Task: estimate the r2SCAN result for CsBC3BrF9 [P213].
Answer: Br 4p PDOS per atom integrated over occupied states 5.3, occupied Br 4p band center relative to the valence band maximum -0.58 eV, F 2p PDOS per atom integrated over occupied states 5.4 and occupied F 2p band center relative to the valence band maximum -4.62 eV

Task: estimate the r2SCAN result for the Sc-Pd-Al compound Sc₃Pd₁₂Al [P4/mmm].
Answer: Sc 3d PDOS per atom integrated over occupied states 1.7, barycentre of the filled part of the Sc 3d band referenced to the Fermi energy -2.57 eV, Pd 4d PDOS per atom integrated over occupied states 9.3, barycentre of the filled part of the Pd 4d band referenced to the Fermi energy -2.76 eV, Al 3p PDOS per atom integrated over occupied states 1.9 and barycentre of the filled part of the Al 3p band referenced to the Fermi energy -3.94 eV

Q: What does r2SCAN give for silver niobium sulfide (Ag₇NbS₆) [Pc]?
A: The Ag 4d PDOS per atom integrated over occupied states is 9.8, the occupied Ag 4d band center relative to the valence band maximum is -3.49 eV, the Nb 4d PDOS per atom integrated over occupied states is 4.0, the S 3p PDOS per atom integrated over occupied states is 4.7 and the occupied S 3p band center relative to the valence band maximum is -2.84 eV.

Task: estimate the r2SCAN+rVV10 result for PtF4 [Cmce].
Answer: Pt 5d PDOS per atom integrated over occupied states 7.4, occupied Pt 5d band center relative to the valence band maximum -3.81 eV, F 2p PDOS per atom integrated over occupied states 5.5 and occupied F 2p band center relative to the valence band maximum -3.92 eV

Task: estimate the r2SCAN+rVV10 result for RaHCl₃ [P2₁/c].
Answer: H 1s PDOS per atom integrated over occupied states 0.5, occupied H 1s band center relative to the valence band maximum -5.15 eV, Cl 3p PDOS per atom integrated over occupied states 5.7 and occupied Cl 3p band center relative to the valence band maximum -1.11 eV

Task: estimate the r2SCAN result for Y11Rh4In9 [Cmmm].
Answer: In 5p PDOS per atom integrated over occupied states 2.3 and barycentre of the filled part of the In 5p band referenced to the Fermi energy -2.11 eV

Q: What does r2SCAN give for CuAu-ordered AlGaAs₂ [P4̄m2]?
A: The Ga 4s PDOS per atom integrated over occupied states is 1.1, the occupied Ga 4s band center relative to the valence band maximum is -6.78 eV, the Ga 4p PDOS per atom integrated over occupied states is 1.8, the Al 3p PDOS per atom integrated over occupied states is 1.7, the As 4s PDOS per atom integrated over occupied states is 1.4 and the occupied As 4s band center relative to the valence band maximum is -10.86 eV.

Q: What does r2SCAN give for Hf3MnB7 [Cmcm]?
A: The Hf 5d PDOS per atom integrated over occupied states is 3.0, the barycentre of the filled part of the Hf 5d band referenced to the Fermi energy is -3.88 eV, the Mn 3d PDOS per atom integrated over occupied states is 5.7, the barycentre of the filled part of the Mn 3d band referenced to the Fermi energy is -2.93 eV, the B 2p PDOS per atom integrated over occupied states is 2.5 and the barycentre of the filled part of the B 2p band referenced to the Fermi energy is -5.28 eV.

Task: estimate the r2SCAN result for the Rh-Pd-Zn-Ga compound RhPdZnGa [F4̄3m].
Answer: Rh 4d PDOS per atom integrated over occupied states 8.6, barycentre of the filled part of the Rh 4d band referenced to the Fermi energy -2.80 eV, Pd 4d PDOS per atom integrated over occupied states 9.4, barycentre of the filled part of the Pd 4d band referenced to the Fermi energy -3.96 eV, Zn 3d PDOS per atom integrated over occupied states 10 and barycentre of the filled part of the Zn 3d band referenced to the Fermi energy -7.79 eV

Task: estimate the r2SCAN+rVV10 result for C₆H₁₂PON₃ [R3m].
Answer: C 2p PDOS per atom integrated over occupied states 2.9, occupied C 2p band center relative to the valence band maximum -6.07 eV, H 1s PDOS per atom integrated over occupied states 0.6, occupied H 1s band center relative to the valence band maximum -5.98 eV, P 3p PDOS per atom integrated over occupied states 1.7 and occupied P 3p band center relative to the valence band maximum -5.52 eV

Task: estimate the r2SCAN+rVV10 result for C₁₆H₂₀FNO₂ [P1].
Answer: C 2p PDOS per atom integrated over occupied states 2.8, occupied C 2p band center relative to the valence band maximum -4.55 eV, H 1s PDOS per atom integrated over occupied states 0.7, occupied H 1s band center relative to the valence band maximum -5.07 eV, O 2p PDOS per atom integrated over occupied states 4.5 and occupied O 2p band center relative to the valence band maximum -3.48 eV

Q: What does r2SCAN give for the Gd-Cu compound GdCu₂ [Imma]?
A: The Gd 5d PDOS per atom integrated over occupied states is 2.4, the barycentre of the filled part of the Gd 5d band referenced to the Fermi energy is -2.38 eV, the Gd 4f PDOS per atom integrated over occupied states is 7.0, the barycentre of the filled part of the Gd 4f band referenced to the Fermi energy is -5.39 eV, the Cu 3d PDOS per atom integrated over occupied states is 9.7 and the barycentre of the filled part of the Cu 3d band referenced to the Fermi energy is -3.21 eV.

Q: What does r2SCAN give for manganese thorium nitride (MnTh₂N₃) [Immm]?
A: The N 2p PDOS per atom integrated over occupied states is 4.0 and the barycentre of the filled part of the N 2p band referenced to the Fermi energy is -4.21 eV.

Task: estimate the r2SCAN+U result for Fe₂Ba₃O₅Br₂ [I2₁3].
Answer: Ba 5p PDOS per atom integrated over occupied states 5.9, occupied Ba 5p band center relative to the valence band maximum -11.36 eV, Fe 3d PDOS per atom integrated over occupied states 5.8, occupied Fe 3d band center relative to the valence band maximum -4.74 eV, O 2p PDOS per atom integrated over occupied states 5.3 and occupied O 2p band center relative to the valence band maximum -2.08 eV

Q: What does r2SCAN give for Cr₃Cu₂GeS₈ [R3̄m]?
A: The Ge 4p PDOS per atom integrated over occupied states is 2.1, the S 3p PDOS per atom integrated over occupied states is 4.7 and the barycentre of the filled part of the S 3p band referenced to the Fermi energy is -3.31 eV.

Q: What does r2SCAN give for the Ba-Y-Ni compound BaYNi₁₀ [Pmmm]?
A: The Ba 5p PDOS per atom integrated over occupied states is 5.9, the barycentre of the filled part of the Ba 5p band referenced to the Fermi energy is -12.78 eV, the Y 4d PDOS per atom integrated over occupied states is 2.3, the barycentre of the filled part of the Y 4d band referenced to the Fermi energy is -2.84 eV, the Ni 3d PDOS per atom integrated over occupied states is 8.9 and the barycentre of the filled part of the Ni 3d band referenced to the Fermi energy is -1.85 eV.

Task: estimate the r2SCAN+rVV10 result for C₇H₇NO₃ [P1̄].
Answer: N 2p PDOS per atom integrated over occupied states 1.9 and occupied N 2p band center relative to the valence band maximum -7.97 eV

Task: estimate the r2SCAN+U result for RbFeBP2O8(OH) [P21/c].
Answer: Rb 4p PDOS per atom integrated over occupied states 6.0, occupied Rb 4p band center relative to the valence band maximum -8.26 eV, Fe 3d PDOS per atom integrated over occupied states 5.6, occupied Fe 3d band center relative to the valence band maximum -5.54 eV, H 1s PDOS per atom integrated over occupied states 0.3 and occupied H 1s band center relative to the valence band maximum -6.82 eV

Task: estimate the r2SCAN result for rubidium thallium oxide (RbTlO₂) [R3̄m].
Answer: Rb 4p PDOS per atom integrated over occupied states 5.9, occupied Rb 4p band center relative to the valence band maximum -9.91 eV, Tl 6s PDOS per atom integrated over occupied states 0.8, occupied Tl 6s band center relative to the valence band maximum -4.68 eV, Tl 6p PDOS per atom integrated over occupied states 0.8 and occupied Tl 6p band center relative to the valence band maximum -2.20 eV

Q: What does r2SCAN give for the Hf-In-Al compound Hf₆In₂Al [P6̄2m]?
A: The Hf 5d PDOS per atom integrated over occupied states is 3.0, the barycentre of the filled part of the Hf 5d band referenced to the Fermi energy is -1.51 eV, the In 5s PDOS per atom integrated over occupied states is 1.1, the barycentre of the filled part of the In 5s band referenced to the Fermi energy is -6.13 eV, the In 5p PDOS per atom integrated over occupied states is 2.4 and the barycentre of the filled part of the In 5p band referenced to the Fermi energy is -2.51 eV.

Task: estimate the r2SCAN result for the Ti-Ag-In compound TiAgIn [Cmcm].
Answer: In 5p PDOS per atom integrated over occupied states 2.6 and barycentre of the filled part of the In 5p band referenced to the Fermi energy -3.10 eV

Task: estimate the r2SCAN result for the Ti-Ni-Ir compound Ti₂Ni₃Ir₃ [Pmmm].
Answer: Ti 3d PDOS per atom integrated over occupied states 2.9, barycentre of the filled part of the Ti 3d band referenced to the Fermi energy -2.84 eV, Ni 3d PDOS per atom integrated over occupied states 8.8, barycentre of the filled part of the Ni 3d band referenced to the Fermi energy -2.14 eV, Ir 5d PDOS per atom integrated over occupied states 8.0 and barycentre of the filled part of the Ir 5d band referenced to the Fermi energy -3.38 eV

Q: What does r2SCAN give for MgBiTeO₆ [P3̄1c]?
A: The Bi 6s PDOS per atom integrated over occupied states is 1.5, the barycentre of the filled part of the Bi 6s band referenced to the Fermi energy is -8.72 eV, the Bi 6p PDOS per atom integrated over occupied states is 1.2, the barycentre of the filled part of the Bi 6p band referenced to the Fermi energy is -4.79 eV, the Te 5s PDOS per atom integrated over occupied states is 0.7 and the barycentre of the filled part of the Te 5s band referenced to the Fermi energy is -9.94 eV.

Q: What does r2SCAN give for GaBaSbO₅ [C2/c]?
A: The Ba 5p PDOS per atom integrated over occupied states is 5.9, the occupied Ba 5p band center relative to the valence band maximum is -9.65 eV, the Ga 4s PDOS per atom integrated over occupied states is 0.5, the occupied Ga 4s band center relative to the valence band maximum is -5.47 eV, the Ga 4p PDOS per atom integrated over occupied states is 0.8 and the occupied Ga 4p band center relative to the valence band maximum is -3.12 eV.